Computed values

At the PBEsol+DMFT level, BaSrCaRuO$_6$ (space group I$\bar{4}$) shows a largest persistent d-electron local moment in the paramagnet of 1.406 Bohr magnetons, a largest instantaneous d-electron local moment of 2.088 Bohr magnetons and a quasiparticle mass enhancement 1/Z of 2.212. At the PBEsol+DMFT level, a substitutional Si impurity at the Ga site ($\mathrm{Si_{Ga}}$) in MnGa$_4$ (space group R$\bar{3}$m) (1 in 24) shows a largest persistent d-electron local moment in the paramagnet of 0.750 Bohr magnetons and a largest instantaneous d-electron local moment of 1.999 Bohr magnetons. At the PBEsol+DMFT level, Fe$_3$PtPd$_2$Ni$_2$ (space group Amm2) (-0.5% biaxial strain in the (010) plane) shows a largest persistent d-electron local moment in the paramagnet of 2.730 Bohr magnetons and a largest instantaneous d-electron local moment of 2.895 Bohr magnetons. According to PBEsol+DMFT, Pd$_6$MnNiS$_8$ (space group P2/m) (+1% uniaxial strain along [100]) has a largest persistent d-electron local moment in the paramagnet of 4.105 Bohr magnetons and a largest instantaneous d-electron local moment of 4.200 Bohr magnetons. According to PBEsol+DMFT, ZrRuNiAl (space group F$\bar{4}$3m) has a largest persistent d-electron local moment in the paramagnet of 0.115 Bohr magnetons, a largest instantaneous d-electron local moment of 1.429 Bohr magnetons and a quasiparticle mass enhancement 1/Z of 1.214. According to PBEsol+DMFT, LiMoOsAl (space group F$\bar{4}$3m) has a largest persistent d-electron local moment in the paramagnet of 0.045 Bohr magnetons, a largest instantaneous d-electron local moment of 1.745 Bohr magnetons and a quasiparticle mass enhancement 1/Z of 1.059. According to PBEsol+DMFT, FeCo$_5$Li$_2$ (space group I4/mmm) (-2.4% uniaxial strain along [100]) has a largest persistent d-electron local moment in the paramagnet of 1.929 Bohr magnetons and a largest instantaneous d-electron local moment of 2.405 Bohr magnetons. At the PBEsol+DMFT level, Mg$_2$NiN$_2$ (space group C2/m) (-1.5% biaxial strain in the (001) plane) shows a largest persistent d-electron local moment in the paramagnet of 0.072 Bohr magnetons, a largest instantaneous d-electron local moment of 1.052 Bohr magnetons and a quasiparticle mass enhancement 1/Z of 1.252. At the PBEsol+DMFT level, a Ni$_8$Sb(001) slab (space group I4/mmm) (7.2 Å film) shows a largest persistent d-electron local moment in the paramagnet of 0.462 Bohr magnetons, a largest instantaneous d-electron local moment of 1.027 Bohr magnetons and a quasiparticle mass enhancement 1/Z of 2.601. At the PBEsol+DMFT level, a Zr$_2$CrN$_3$(010) slab (space group Immm) (9.0 Å film) shows a largest persistent d-electron local moment in the paramagnet of 3.688 Bohr magnetons and a largest instantaneous d-electron local moment of 3.815 Bohr magnetons. At the PBEsol+DMFT level, a Co$_8$Si(110) slab (space group I4/mmm) (10.4 Å film) shows a largest persistent d-electron local moment in the paramagnet of 1.377 Bohr magnetons, a largest instantaneous d-electron local moment of 1.775 Bohr magnetons and a quasiparticle mass enhancement 1/Z of 3.337. According to PBEsol+DMFT, Pt substituting for Fe (site 1 of 4) in Fe13Ge3 (space group Pm-3m) (1 in 26) has a largest persistent d-electron local moment in the paramagnet of 2.259 Bohr magnetons and a largest instantaneous d-electron local moment of 2.559 Bohr magnetons. According to PBEsol+DMFT, Mn$_2$Ge (space group P6$_3$/mmc) has a largest persistent d-electron local moment in the paramagnet of 3.242 Bohr magnetons and a largest instantaneous d-electron local moment of 3.464 Bohr magnetons. At the PBEsol+DMFT level, VSnO$_2$ (space group R$\bar{3}$m) shows a largest persistent d-electron local moment in the paramagnet of 1.978 Bohr magnetons and a largest instantaneous d-electron local moment of 2.192 Bohr magnetons. At the PBEsol+DMFT level, FePd$_3$ (space group R$\bar{3}$m) shows a largest persistent d-electron local moment in the paramagnet of 3.019 Bohr magnetons and a largest instantaneous d-electron local moment of 3.123 Bohr magnetons. According to PBEsol+DMFT, a film with its surfaces parallel to the (010) planes of TaMoSi (about 12 Å thick ({100} on the underlying tetragonal axes), with Nb for the outermost Ta) has a largest persistent d-electron local moment in the paramagnet of 0.296 Bohr magnetons, a largest instantaneous d-electron local moment of 1.834 Bohr magnetons and a quasiparticle mass enhancement 1/Z of 1.113. According to PBEsol+DMFT, Mg$_3$HfTi$_2$Ag$_6$ (space group Cmmm) (+1% uniaxial strain along [100]) has a largest persistent d-electron local moment in the paramagnet of 0.775 Bohr magnetons, a largest instantaneous d-electron local moment of 1.815 Bohr magnetons and a quasiparticle mass enhancement 1/Z of 1.540. According to PBEsol+DMFT, SrCaNb$_2$O$_6$ (space group Pmn2$_1$) (+1.5% uniaxial strain along [010]) has a largest persistent d-electron local moment in the paramagnet of 0.225 Bohr magnetons, a largest instantaneous d-electron local moment of 1.498 Bohr magnetons and a quasiparticle mass enhancement 1/Z of 1.277. At the PBEsol+DMFT level, CaWMnP2 (space group No. 119) (+2% strain along [100], no Poisson relaxation) shows a largest persistent d-electron local moment in the paramagnet of 2.248 Bohr magnetons and a largest instantaneous d-electron local moment of 2.726 Bohr magnetons. At the PBEsol+DMFT level, PtNiCuAl (space group Pmmm) shows a largest persistent d-electron local moment in the paramagnet of 0.044 Bohr magnetons, a largest instantaneous d-electron local moment of 0.972 Bohr magnetons and a quasiparticle mass enhancement 1/Z of 1.231. According to PBEsol+DMFT, La$_2$Ni$_4$CoSi$_3$ (space group P$\bar{4}$m2) has a largest persistent d-electron local moment in the paramagnet of 1.444 Bohr magnetons and a largest instantaneous d-electron local moment of 1.798 Bohr magnetons. At the PBEsol+DMFT level, a VAlF$_5$(001) slab (space group Immm) (11.3 Å film) shows a largest persistent d-electron local moment in the paramagnet of 2.982 Bohr magnetons and a largest instantaneous d-electron local moment of 3.008 Bohr magnetons. According to PBEsol+DMFT, La$_4$NiGa$_3$ (space group Pmm2) has a largest persistent d-electron local moment in the paramagnet of 0.069 Bohr magnetons and a largest instantaneous d-electron local moment of 1.018 Bohr magnetons. At the PBEsol+DMFT level, titanium monotelluride (space group P$\bar{6}$m2) shows a largest persistent d-electron local moment in the paramagnet of 0.128 Bohr magnetons, a largest instantaneous d-electron local moment of 1.707 Bohr magnetons and a quasiparticle mass enhancement 1/Z of 1.269. According to PBEsol+DMFT, TiNb (space group Pm-3m) has a largest persistent d-electron local moment in the paramagnet of 0.296 Bohr magnetons, a largest instantaneous d-electron local moment of 1.792 Bohr magnetons and a quasiparticle mass enhancement 1/Z of 1.208. At the PBEsol+DMFT level, VCo8 (space group I4/mmm) shows a largest persistent d-electron local moment in the paramagnet of 0.477 Bohr magnetons, a largest instantaneous d-electron local moment of 1.859 Bohr magnetons and a quasiparticle mass enhancement 1/Z of 1.802. At the PBEsol+DMFT level, L12 niobium trialuminide shows a largest persistent d-electron local moment in the paramagnet of 0.121 Bohr magnetons, a largest instantaneous d-electron local moment of 1.705 Bohr magnetons and a quasiparticle mass enhancement 1/Z of 1.070. According to PBEsol+DMFT, MnFeGe$_2$ (space group P4/mmm) (on the lattice of MnFeSi2) has a largest persistent d-electron local moment in the paramagnet of 0.381 Bohr magnetons, a largest instantaneous d-electron local moment of 1.826 Bohr magnetons and a quasiparticle mass enhancement 1/Z of 1.390. According to PBEsol+DMFT, V6AlSn (space group Pm-3) has a largest persistent d-electron local moment in the paramagnet of 0.451 Bohr magnetons, a largest instantaneous d-electron local moment of 1.954 Bohr magnetons and a quasiparticle mass enhancement 1/Z of 1.429. At the PBEsol+DMFT level, MnPt5 (space group Amm2) (remark: doubtful: differences from other cells or methods may come from unequal k-meshes, smearings or other settings) shows a largest persistent d-electron local moment in the paramagnet of 3.904 Bohr magnetons and a largest instantaneous d-electron local moment of 4.017 Bohr magnetons. According to PBEsol+DMFT, a substitutional Ni impurity at the Co site ($\mathrm{Ni_{Co}}$) (site 1 of 3) in Co$_6$Pd (space group R$\bar{3}$m) (16.7% Ni) has a largest persistent d-electron local moment in the paramagnet of 1.281 Bohr magnetons and a largest instantaneous d-electron local moment of 1.775 Bohr magnetons. According to PBEsol+DMFT, Co$_7$Sn (space group Fm$\bar{3}$m) (on the lattice of Pd7Sn) has a largest persistent d-electron local moment in the paramagnet of 1.927 Bohr magnetons and a largest instantaneous d-electron local moment of 2.007 Bohr magnetons.